Simulation summary

r2SCAN meta-GGA predicts that Hf3Zr2Ge3 (P63/mcm) has a total magnetic moment of 0.00 μB/formula unit.
r2SCAN meta-GGA gives L10 NiPt (P4/mmm) a total magnetic moment of 1.26 μB/formula unit.
r2SCAN meta-GGA gives ArTl2PdF6 (I4/mmm) a total magnetic moment of 0.00 μB/formula unit.
r²SCAN+rVV10 gives HgCd2SeS2 (Cmc21) a total magnetic moment of 0.00 μB/formula unit.
r2SCAN meta-GGA gives Fe3Co9Si3B (I4mm) a total magnetic moment of 20.19 μB/formula unit.
r2SCAN meta-GGA predicts that GdTiTaO6 (Pna21) (remark: the magnetic order is undecided) has a total magnetic moment of 0.00 μB/formula unit.
r²SCAN+rVV10 gives layered perovskite LiLaTiO4 a total magnetic moment of 0.00 μB/formula unit.
MS2 gives MnRu3Sn8 (P422) (remark: another spin order may be lower) a total magnetic moment of 3.98 μB/formula unit.
DFT (PBE) gives MnZrO3 (R3c) (remark: not the ground state) a total magnetic moment of 5.0 μB/formula unit.
DFT (PBEsol) gives Zr4Cr3C2N5 (R3m) (remark: another spin order may be lower) a total magnetic moment of 5.58 μB/formula unit.
r²SCAN+rVV10 gives B2 ScPt a total magnetic moment of 0.00 μB/formula unit.
r2SCAN meta-GGA gives Rh2S3 (R-3c) a total magnetic moment of 0.00 μB/formula unit.
r2SCAN meta-GGA predicts that CaSO4 (I41/amd) has a total magnetic moment of 0.00 μB/formula unit.
DFT (PBE) gives Cs2Pd (Pnma) a total magnetic moment of 0.00 μB/formula unit.
r2SCAN meta-GGA gives K2ZrF6 (C2/c) a total magnetic moment of 0.00 μB/formula unit.
DFT (PBE) predicts that TaIr (P4/mmm) has a total magnetic moment of 0.00 μB/formula unit.
r²SCAN+rVV10 gives FeVTe3 (P21/m) a total magnetic moment of 0.00 μB/formula unit.
r²SCAN+U predicts that CaFeO3 (P-1) has a total magnetic moment of 0.00 μB/formula unit.
DFT (PBE) predicts that Ruddlesden-Popper K3Zn2F7 has a total magnetic moment of 0.00 μB/formula unit.
r2SCAN meta-GGA gives Y10Sn3Sb3 (P-62m) a total magnetic moment of 0.00 μB/formula unit.
DFT (PBEsol) predicts that Cr7C5 (Pnma) has a total magnetic moment of 0.00 μB/formula unit.
r2SCAN meta-GGA predicts that Y3Au3Sb4 (I-43d) has a total magnetic moment of 0.00 μB/formula unit.
r²SCAN+U+rVV10 predicts that YCrCl6 (C2) has a total magnetic moment of 3.00 μB/formula unit.
r2SCAN meta-GGA predicts that Na4Hg3Ga (R-3m) has a total magnetic moment of 0.00 μB/formula unit.
r²SCAN+rVV10 predicts that SrSn2N2 (R-3m) has a total magnetic moment of 0.00 μB/formula unit.
r²SCAN+rVV10 predicts that Ba5Pb3 (I4/mcm) has a total magnetic moment of 0.00 μB/formula unit.
r²SCAN+rVV10 gives Nb2Sn5 (P-1) a total magnetic moment of 0.00 μB/formula unit.
r²SCAN+rVV10 predicts that Hg2O (P6122) has a total magnetic moment of 0.00 μB/formula unit.
r²SCANh gives SrCaHf2Ta4O12 (Pmm2) a total magnetic moment of 0.00 μB/formula unit.
r2SCAN meta-GGA gives SrNi2Al9 (P6/mmm) a total magnetic moment of 0.00 μB/formula unit.
DFT-LDA predicts that ZrCo5 (Cmmm) (remark: another spin order may be lower) has a total magnetic moment of 5.14 μB/formula unit.
mBEEF gives TiAu2Cu (P4/mmm) (remark: another spin order may be lower) a total magnetic moment of 0.9 μB/formula unit.